Computed values

At the GGA-PBEsol level, W3Mo (P2/m, #10) shows a cell volume (4 atoms) of 62.41 Å³.
At the SevenNet-l3i5 (machine-learned potential) level, LiNb4O5F (P4/mmm) shows a cell volume of 146.2 Å³ and a number of formula units Z of 1.
At the GGA-PBEsol level, In2Ga3AlN6 (P3m1) shows a cell volume of 150.4 Å³, a number of formula units Z of 1 and a volume per atom of 12.53 Å³.
At the GGA-PBEsol level, wurtzite MgTe shows a cell volume of 133.5 Å³, a number of formula units Z of 2 and a volume per atom of 33.38 Å³.
According to r²SCAN, TaIrAl (I4mm, #107) has a cell volume (Z = 2) of 91.16 Å³.
According to HSE, BaSe3 (Cmcm) has a cell volume of 552.0 Å³ and a number of formula units Z of 4.
According to r²SCAN+rVV10, RbSb (P2_1/c, #14) has a cell volume (16 atoms) of 665.0 Å³.
At the r²SCAN level, Mo3RhPt2 (P4/mmm, #123) shows a cell volume (6 atoms) of 89.53 Å³.
According to r²SCAN+rVV10, Rb2KInBr4 (P2/m, #10) has a cell volume (Z = 1) of 301.0 Å³.
According to r²SCAN+rVV10, La2SnO (P4/nmm, #129) has a cell volume (Z = 2) of 210.6 Å³ and a volume per atom of 26.32 Å³.
At the r²SCAN+rVV10 level, Tl3SbTeSe2 (Cm, #8) shows a cell volume (Z = 2) of 444.1 Å³.
According to HSE, β-SrCN2 has a cell volume (hexagonal axes, Z = 3) of 206.9 Å³.
At the r²SCAN+U level, Sr2YNi2GaO7 (Ima2) shows a cell volume of 679.1 Å³ and a number of formula units Z of 4.
According to SevenNet-l3i5 (machine-learned potential), K2WBr6 (Fm-3m, #225) has a cell volume of 1207 Å³ and a number of formula units Z of 4.
At the PBE+D3(BJ) level, TiSnS4 (P-3m1, #164) shows a cell volume of 122.9 Å³ and a number of atoms in the cell of 6.
At the GGA-PBEsol level, Ti3Nb2Mn6Al (P-3m1, #164) shows a cell volume of 158.5 Å³ and a number of atoms in the cell of 12.
At the HSE level, NaInTe2 (R-3m, #166) shows a cell volume (hexagonal axes) of 362.5 Å³, a number of formula units Z of 3 and a volume per atom of 30.21 Å³.
According to GGA-PBEsol, ScBi2AlO6 (R3, #146) has a cell volume (hexagonal axes) of 432.9 Å³, a number of atoms in the cell of 30 and a volume per atom of 14.43 Å³.
According to PBE+U, Li2MgCrF7 (Ima2, #46) has a cell volume of 535.5 Å³ and a number of atoms in the cell of 44.
At the r²SCAN level, Y4ZrSi (P4mm) shows a cell volume (Z = 1) of 167.0 Å³.
According to PBE+D3, ZnSnO2 (P4mm, #99) has a cell volume of 65.54 Å³, a number of formula units Z of 1 and a volume per atom of 16.38 Å³.
According to GGA-PBEsol, RbTlTe (Pnma, #62) has a cell volume of 489.3 Å³ and a number of formula units Z of 4.
At the r²SCAN+rVV10 level, Bi2MgF12 (P-1) shows a cell volume (Z = 1) of 198.3 Å³.
According to HISS, Pt3S2 (R32, #155) has a cell volume (hexagonal axes) of 249.5 Å³, a number of atoms in the cell of 15 and a volume per atom of 16.63 Å³.
According to r²SCAN+rVV10, La2MnAlO6 (R-3, #148) has a cell volume (hexagonal axes) of 341.7 Å³, a number of atoms in the cell of 30 and a volume per atom of 11.39 Å³.
At the r²SCAN level, BaLuP2O8 (P-3m1, #164) shows a cell volume (Z = 1) of 187.8 Å³.
At the r²SCAN+rVV10 level, DyHS (P4/nmm, #129) shows a cell volume (Z = 2) of 90.60 Å³ and a volume per atom of 15.10 Å³.
At the SevenNet-l3i5 (machine-learned potential) level, NiAs (F-43m, #216) shows a cell volume (8 atoms) of 149.6 Å³ and a volume per atom of 18.70 Å³.
At the HSE level, SrCaZnBiAs (Pnma) shows a cell volume of 561.6 Å³, a number of formula units Z of 4 and a volume per atom of 28.08 Å³.
According to Stillinger-Weber (force field), CdZn3Te4 (P-43m, #215) has a cell volume of 237.5 Å³ and a number of formula units Z of 1.
At the r²SCAN level, Mg6AsP3 (Ia-3) shows a cell volume of 1770 Å³, a number of atoms in the cell of 80 and a volume per atom of 22.13 Å³.
According to GGA-PBEsol, W2Si3Ge (Amm2, #38) has a cell volume (12 atoms) of 168.2 Å³.